First-principles data

H|Ge1Si1|H at −2% strain with 5×10¹² electrons per cm² by LDA (rigid bands) => Stark shift of Eg 52 meV